DFT results

compound  space group  method  magnetic moment [μB/formula unit]
tetragonal Fe₄CoSb₄  I4/m  LDA  9.94
monoclinic HfMoSb₄  Cm  HSE06  0.00